{"compound": "HgCdSe2", "space_group": "Pmn21", "method": "r2SCAN+rVV10", "mean atoms-in-molecules (AIM) basin volume for Hg [Å³]": 27.2, "mean atoms-in-molecules (AIM) basin volume for Cd [Å³]": 22.2, "mean atoms-in-molecules (AIM) basin volume for Se [Å³]": 32.7}
{"compound": "cubic Al4 La1 Zr1", "space_group": "F4̄3m", "method": "r2SCAN", "mean atoms-in-molecules (AIM) basin volume for La [Å³]": 22.2, "mean atoms-in-molecules (AIM) basin volume for Zr [Å³]": 18.8, "mean atoms-in-molecules (AIM) basin volume for Al [Å³]": 19.9}
{"compound": "triclinic Ba2 Te3", "space_group": "P1̄", "method": "r2SCAN+rVV10", "mean atoms-in-molecules (AIM) basin volume for Ba [Å³]": 29.7, "mean atoms-in-molecules (AIM) basin volume for Te [Å³]": 48.6}
{"compound": "CsZr6CI14", "space_group": "Cmce", "method": "r2SCAN+rVV10", "mean atoms-in-molecules (AIM) basin volume for Cs [Å³]": 38.9, "mean atoms-in-molecules (AIM) basin volume for Zr [Å³]": 15.1, "mean atoms-in-molecules (AIM) basin volume for C [Å³]": 16.7, "mean atoms-in-molecules (AIM) basin volume for I [Å³]": 42.3}
{"compound": "orthorhombic Al2 Mg1 Sn1 Sr1", "space_group": "Imm2", "method": "r2SCAN", "mean atoms-in-molecules (AIM) basin volume for Sr [Å³]": 21.0, "mean atoms-in-molecules (AIM) basin volume for Mg [Å³]": 7.7, "mean atoms-in-molecules (AIM) basin volume for Al [Å³]": 26.4, "mean atoms-in-molecules (AIM) basin volume for Sn [Å³]": 44.0}
{"compound": "PdIn4Ga", "space_group": "I41/amd", "method": "r2SCAN", "mean atoms-in-molecules (AIM) basin volume for Pd [Å³]": 22.3, "mean atoms-in-molecules (AIM) basin volume for In [Å³]": 23.7, "mean atoms-in-molecules (AIM) basin volume for Ga [Å³]": 21.4}
{"compound": "cubic Ca4 P2 Te1", "space_group": "Fd3̄m", "method": "r2SCAN+rVV10", "mean atoms-in-molecules (AIM) basin volume for Ca [Å³]": 16.4, "mean atoms-in-molecules (AIM) basin volume for P [Å³]": 47.9, "mean atoms-in-molecules (AIM) basin volume for Te [Å³]": 70.4}
{"compound": "monoclinic Ga6 Ge1 Te10", "space_group": "C2", "method": "r2SCAN+rVV10", "mean atoms-in-molecules (AIM) basin volume for Ga [Å³]": 17.1, "mean atoms-in-molecules (AIM) basin volume for Ge [Å³]": 22.6, "mean atoms-in-molecules (AIM) basin volume for Te [Å³]": 40.2}
{"compound": "monoclinic C₅H₆ClNO₄S₂", "space_group": "P2₁/c", "method": "r2SCAN+rVV10", "mean atoms-in-molecules (AIM) basin volume for C [Å³]": 6.7, "mean atoms-in-molecules (AIM) basin volume for H [Å³]": 5.8, "mean atoms-in-molecules (AIM) basin volume for O [Å³]": 16.1, "mean atoms-in-molecules (AIM) basin volume for N [Å³]": 13.1, "mean atoms-in-molecules (AIM) basin volume for S [Å³]": 24.1, "mean atoms-in-molecules (AIM) basin volume for Cl [Å³]": 28.9}
{"compound": "monoclinic Al2 Pd8 Te1", "space_group": "C2/m", "method": "r2SCAN", "mean atoms-in-molecules (AIM) basin volume for Pd [Å³]": 17.7, "mean atoms-in-molecules (AIM) basin volume for Al [Å³]": 5.6, "mean atoms-in-molecules (AIM) basin volume for Te [Å³]": 19.7}
{"compound": "tetragonal As2 Ni1 Rh1 Sr1", "space_group": "P4/nmm", "method": "r2SCAN", "mean atoms-in-molecules (AIM) basin volume for Sr [Å³]": 16.8, "mean atoms-in-molecules (AIM) basin volume for Ni [Å³]": 13.8, "mean atoms-in-molecules (AIM) basin volume for Rh [Å³]": 18.7, "mean atoms-in-molecules (AIM) basin volume for As [Å³]": 19.6}
{"compound": "Hg5In2Se8", "space_group": "I-4m2", "method": "r2SCAN+rVV10", "mean atoms-in-molecules (AIM) basin volume for Hg [Å³]": 26.2, "mean atoms-in-molecules (AIM) basin volume for In [Å³]": 21.2, "mean atoms-in-molecules (AIM) basin volume for Se [Å³]": 31.8}